Calculated properties

Calculations on AuIn2 [Fm-3m] with DFT-PBEsol (remark: without LO-TO splitting) yield a highest optical phonon frequency at Γ of 120 cm⁻¹.
Calculations on zinc oxide [P4₂/mnm, No. 136] (carriers: electrons) with a thermal average over PBEsol's bands (fitted to HSE06's) yield an electron conductivity effective mass (HSE06) of 0.274 mₑ.
Calculations on KScO₂ [I-42d, No. 122] with DFT-r2SCAN yield a ρ_calc of 2.73 g cm⁻³, a formation energy with respect to competing phases of 100 meV per atom and a cohesive energy (E_coh) of 5.56 eV atom⁻¹. In the lab, KScO2 (α-NaFeO2 type, R-3m) shows a density of 3.46 g/cm³ (powder).
Calculations on RbNa2 [P4/nmm] with DFT-r2SCAN yield a ρph(300 K) along the most conductive axis of 16.73 μΩ-cm, a maximum-to-minimum directional resistivity ratio of 1.74, a ρph(77 K) from Ziman's formula with r2SCAN of 4.49 μΩ-cm, a temperature coefficient of the phonon-limited resistivity at room temperature in r2SCAN of 0.339 % per K, a τ_Drude (300 K, r2SCAN) of 18.0 fs and an unscreened plasma frequency ωp from the r²SCAN functional of 3.73 eV.
Calculations on Dy₅S₆ [C2/m, No. 12] with DFT-r2SCAN yield a lowest principal plasma energy of 4.05 eV, a solar absorptance of a flat surface of 46 %, a light transmittance τv of a layer of thickness 200 nm under daylight illumination of 7 % and an intermediate principal plasma energy normalized to the largest of 0.88.
Calculations on a (110)-oriented surface of TaVC₂ [P4/mmm, No. 123] (8.6 Å thick layer) with DFT-r2SCAN yield an electron work function of 3.73 eV.
Calculations on IrSiS [P2₁/c, No. 14] with DFT-r2SCAN yield an average volume per atom of 15.7 Å³ per atom.
With r2SCAN+rVV10, from the optical spectrum, we obtain for BaZnSi [P6₃/mmc, No. 194] an ωp,intra of 2.15 eV.